Formula  Space group  Method  Result
C5MoSi4  P3m1  GFN1-xTB (tight binding)  unit cell volume 118.6 Å³; number of formula units Z 1
Cu2O7PV  Cm  DFT-r2SCAN  unit cell volume 264.2 Å³; number of formula units Z 2; volume per atom 12.01 Å³
As3C3V4W2  C2/c  DFT-r2SCAN  unit cell volume 592.8 Å³; number of formula units Z 4; volume per atom 12.35 Å³
Br5Fr2P  I4mm  PBE0  unit cell volume (Z = 2) 678.5 Å³